Computed values

Formula, Space group, Theory, Result
HfTa2As, Cmcm, r2SCAN meta-GGA, cell volume (Z = 4) 289.0 Å³; volume per atom 18.06 Å³
CdZnO2, P3m1, DFT (PBEsol), volume of the unit cell (4 atoms) 55.76 Å³
Cu3PdN, Pm-3m, WC, conventional cell volume 56.03 Å³; number of atoms in the cell 5
CsKPdICl3, Pm, SevenNet-l3i5 (machine-learned potential), unit cell volume (Z = 1) 264.4 Å³; volume per atom 37.78 Å³